Calculated properties

Compound, Space group, Theory, Result
tetragonal BaAu2P4, "I4/mmm, No. 139", BEEF-vdW, electronic DOS in a window of about ±0.2 eV centered on the Fermi energy 0.416 states/eV per atom
triclinic C30H39N3O7, "P1, No. 1", r2SCAN meta-GGA, non-SOC r2SCAN band gap 4.28 eV
orthorhombic Sr2YS3, "Fddd, No. 70", HSE06 hybrid DFT, theoretical E_g 0.00 eV
orthorhombic La3NpO8, "Cmcm, No. 63", r2SCAN + SOC, valence-band spin-splitting energy 0.00 meV; linear spin-splitting coefficient for holes 0.00 eV Å; spin-orbit-induced spin splitting in the conduction band 0.00 meV; spin-splitting coefficient α for conduction electrons 0.00 eV Å